Simulation summary

We ran r²SCAN on Rb3Tl2O4 (C2/c) and found that its E_form is -1.07 eV per atom.
We ran r²SCAN on rock salt HfN (Fm3̄m) and found that its E_form is -1.92 eV per atom. In experiments on it, the formation enthalpy is -369.4 kJ/mol (NaCl type).
We ran r²SCAN on C₅Mn₄V₃ (P3̄m1) and found that its E_form is -0.29 eV per atom.
When Ca₅FP₃ (P6₃/mcm) is calculated with r²SCAN, the E_form is -1.83 eV per atom.
When ErSi (Cmcm) is calculated with RPBE, the E_form is -0.79 eV per atom.
We ran r²SCAN on FeSc₅Zn₄ (P4/mmm) and found that its E_form is -0.31 eV per atom.
When As₂Cs₄Zn (R3̄m) is calculated with r²SCAN, the E_form is -0.60 eV per atom.
When Ga3BiSeTe5 (Cm) is calculated with rVV10, the E_form is -0.21 eV per atom.
We ran r²SCAN on Ag₄Ba₂Ca₃ (P2₁/c) and found that its E_form is -0.27 eV per atom.
We ran MS-PBEl on As₂Ga₇P₅ (I4̄m2) (remark: doubtful: it includes the strain energy of another functional's geometry) and found that its E_form is -0.38 eV per atom.
We ran r²SCAN on Cu₂Fe₂O₅S₂Sr₃ (I4/mmm) and found that its E_form is -1.96 eV per atom.
When Ag₈AuF₆ (P3̄) is calculated with r²SCAN, the E_form is -0.86 eV per atom.
We ran HSE on L12 NbRh₃ and found that its E_form is -0.71 eV per atom.
When WICl3 (C2/c) is calculated with r2SCAN+U+rVV10, the E_form is -0.75 eV per atom.
When Ba₂CaH₆ (P3̄m1) is calculated with TM, the E_form is -0.58 eV per atom.
When PdPt₃S₈ (R3̄m) is calculated with HSE06+D3(BJ) (remark: doubtful: it includes the strain energy of another functional's geometry), the E_form is -0.43 eV per atom.